Computed values

- Cd6S2Se3Te in P3m1: r2SCAN cell volume 344.5 Å³, number of atoms in the cell 12